Computed values

| Compound | Space group | System | observed | Method | Remark | Result |
|---|---|---|---|---|---|---|
| RhPt$_{4}$ | I4/m | - | - | r2SCAN | - | Bader volume averaged over Rh sites 13.4 Å3; Bader volume averaged over Pt sites 15.5 Å3 |
| Mg2CdS3 | Fdd2 | - | - | r2SCAN | signs depend on the cell's orientation | r$_{13}$^ion -0.20 pm/V; r$_{23}$^ion 0.13 pm/V; r$_{42}$^ion 0.07 pm/V; r$_{51}$^ion -0.07 pm/V; r$_{33}$^ion 0.01 pm/V |
| K3Ni2O4 | Cmcm | - | - | r2SCAN+U | - | formation energy per atom -1.33 eV atom⁻¹ |
| CsCaScBr$_{6}$ | P312 | - | - | r2SCAN+rVV10 shifted to the HSE06 gap | - | long-wavelength index of refraction 1.71; ε$_{∞}$ 2.93; index of refraction n for 589 nm light 1.75; optical anisotropy Δn in the long-wavelength limit 0.006; Δn(589 nm) 0.007; reciprocal dispersive power 27 |
| Ru$_{5}$PdGa$_{6}$ | Immm | - | - | r2SCAN | - | imaginary part of the dielectric constant due to interband transitions at 3 eV 12; imaginary part of the dielectric constant due to interband transitions at 5 eV 6.2 |
| C$_{15}$H$_{8}$F$_{3}$NO$_{2}$ | Cc | - | - | r2SCAN+rVV10 | - | E(VB) − E(VB−1) 0.04 eV |
| Ag2GeTe2S | Cmc21 | - | - | r2SCAN + spin-orbit coupling | The undoped crystal's own electrons and holes change the coefficient by 10 μV/K or more up to 10¹⁸ per cm³ at 300 K, up to 10¹⁹ at 600 K and up to 10²⁰ at 900 K, and the second set's often at heavier doping and lower temperature too. Those values, of which some even have their sign reversed, hang on the gap, and on giving electrons and holes the same relaxation time. r2SCAN usually makes a gap too narrow. HSE06 gives these bands a gap of 0.62 eV | undoped Seebeck coefficient α at 300 K (scattering rate ∝ DOS) -352 μV K⁻¹; undoped Seebeck coefficient α at 600 K (scattering rate ∝ DOS) -183 μV K⁻¹; undoped Seebeck coefficient α at 900 K (scattering rate ∝ DOS) -136 μV K⁻¹ |
| Ca2Fe2O5 | Pnma | - | formation enthalpy = -511.3 kcal/mol (298 K) | r2SCAN+D3 | - | formation energy per atom -2.46 eV atom⁻¹ |
| orthorhombic ytterbium dihydride | - | - | bulk modulus = 40.2 GPa (orthorhombic Pnma, Murnaghan equation of state, high-pressure XRD) | r2SCAN | - | incompressibility 60 GPa |
| Ca$_{3}$IrO$_{6}$ | P2$_{1}$/c | - | - | r2SCAN | - | mean atomic volume 12.8 A^3/atom |
| MgZrPt$_{2}$Bi$_{2}$ | I-42d | - | - | r2SCAN | - | 6p-projected electron count per Bi site in the occupied bands 3.7; band center ε_6p − E$_{F}$ of occupied Bi states -3.69 eV |
| CsMnP | P4/nmm | 300 K | - | r2SCAN+rVV10 | - | κ$_{L}$,a 5.0 W/m·K; b-axis lattice thermal conductivity 5.0 W/m·K; κ$_{ph}$ ∥ c 1.2 W/m·K |
| 3R-tantalum diselenide | - | [1-100]–[11-20] shear strain: +1.5% | - | HSEsol | - | density of states within about 0.2 eV of the Fermi energy 0.638 states/eV per atom; average electron speed at the Fermi level 3.343 10⁵ m/s |
| KCuPu2Cl8 | P-1 | - | - | r2SCAN+rVV10 shifted to the HSE06 gap | - | long-wavelength index of refraction 1.81; ε$_{∞}$ 3.26; index of refraction n for 589 nm light 1.85; optical anisotropy Δn in the long-wavelength limit 0.058; Δn(589 nm) 0.073; reciprocal dispersive power 17 |
| Ca$_{3}$TaO$_{4}$ | P2/c | - | - | r2SCAN | - | ρ$_{calc}$ 6.047 g/cc; nearest-neighbor distance averaged over all atoms 2.287 Å; a-axis length 5.847 Å; cell length b 6.644 Å; unit-cell edge length c 5.458 Å; conventional unit-cell parameter β 108.9 degrees |
| BiSbTe | Pnma | - | - | r2SCAN + spin-orbit coupling | The undoped crystal's own electrons and holes change the coefficient by 10 μV/K or more up to 10²⁰ per cm³ at 300 K, up to 10²⁰ at 600 K and up to 10²¹ at 900 K, and the second set's often at heavier doping and lower temperature too. Those values, of which some even have their sign reversed, hang on the overlap, and on giving electrons and holes the same relaxation time. r2SCAN can close a real gap. HSE06 gives these bands no gap | undoped thermopower at 300 K with ∇T along a -68 μV K⁻¹; undoped thermopower at 600 K with ∇T along a -104 μV K⁻¹; undoped thermopower at 900 K with ∇T along a -131 μV K⁻¹; intrinsic Seebeck coefficient along the b axis at 300 K 29 μV K⁻¹; intrinsic Seebeck coefficient along the b axis at 600 K 20 μV K⁻¹; intrinsic Seebeck coefficient along the b axis at 900 K 3 μV K⁻¹ |
| Hf2TiPd4Bi4 | Pm | - | - | M06-SX | - | calculated band gap 0.00 eV |
| Cd$_{2}$ZnSe$_{2}$S | Cmc2$_{1}$ | 300 K | - | r2SCAN+rVV10 | - | phonon frequency below which 50% of the heat is carried 27 cm^-1; phonon frequency below which 90% of the heat is carried 68 cm^-1 |
| 2H-MoS2 | P63/mmc | P on S's site next to Ta on Mo's site | - | HSE06 | - | M$_{tot}$ (q = 0) 0 μB; M$_{tot}$ (q = -1) 1 μB; M$_{tot}$ (q = -2) 0 μB |
| Zn$_{7}$GaAl$_{4}$ | P-3m1 | - | - | r2SCAN | - | mean atomic volume 15.2 A^3/atom |
| KLi$_{2}$NpI$_{6}$ | R3 | - | - | r2SCAN+rVV10 | - | cohesive energy 3.19 eV atom⁻¹; ρ$_{calc}$ 4.64 g/cc; ΔE$_{f}$ with SOC -1.376 eV atom⁻¹ |
| Sc$_{2}$Hf$_{5}$ZrN$_{8}$ | I4/mmm | -3% (110) biaxial strain | - | r2SCAN | - | (110) out-of-plane strain 1.258 % |
| CaMgAg$_{5}$ | I-4m2 | - | - | BEEF-vdW | - | density of states within about 0.4 eV of the Fermi energy 0.376 states/eV per atom |
| Ca$_{2}$Pt$_{2}$Zn$_{3}$Ga | Cm | - | - | r2SCAN | - | EFG tensor eigenvalue V$_{zz}$ for Ga 4.03 ×10²¹ V/m²; Ga-site field-gradient asymmetry parameter 0.48; Ga NQCC (absolute value) 16.7 MHz; highest ν$_{NQR}$(Ga) 8.66 MHz |